At the r2SCAN+rVV10 level, the (011) surface of CsLuCdTe3 (Cmcm) (ending in Cd over Te, from the bulk band edges) shows a surface electron affinity of 2.93 eV.
At the r2SCAN with HSE06 band edges level, Mg on Zn's site in alpha-ZnP2O6 (C2/c) (in the growth that favours it most) (remark: Its formation energy is below zero at every Fermi level, so either the crystal takes up this defect in bulk, or a competing phase that would limit it isn't listed) shows a formation energy with Fermi level at valence band top (charge 0) of -0.13 eV.
According to r2SCAN+rVV10, RbAg3TeSe (C2/m) has an electrons per atom (filled shells, Te 5p) of 4.9, a band centre from the valence band top (filled shells, Te 5p) of -2.49 eV, an electrons per atom (filled shells, Se 4p) of 5.0 and a band centre from the valence band top (filled shells, Se 4p) of -2.76 eV.
According to r2SCAN+rVV10, Rb2CuICl3 (Aea2) has a calculated least direct gap of 0.94 eV and a calculated band gap with spin-orbit coupling of 0.83 eV.
According to r²SCAN, the (001) surface of LaAgCu (C2/m) (11.5 Å film) has a mean distance to the nearest neighbour of 2.703 Å, a distance between the film's outermost nuclei of 10.25 Å and a shortest distance between two atoms of 2.469 Å.
According to r²SCAN, Mg2Au2Al3 (C2/m) has an interband ε2 (3 eV) of 16 and an interband ε2 (5 eV) of 3.4.
According to r²SCAN, ScZrRuCu (F-43m) has a colour CIELAB (L*) of 75, a colour CIELAB (a*) of 3, a colour CIELAB (b*) of 4 and a colour CIELAB (C*) of 5.
At the r2SCAN+rVV10 shifted to the HSE06 gap level, C7H4AgNO5 (P21/c) shows a refractive index at long wavelengths of 1.92, an electronic permittivity of 3.67, a refractive index at 589 nm of 2.00, a birefringence at long wavelengths of 0.466, a birefringence at 589 nm of 0.554 and a Abbe number of 13.